Formula	Space group	Method	Relative mass loss Δm/m_0 for the first Se removal step [%]
Y7Cs3Se12	Pnnm	r2SCAN+rVV10	4.8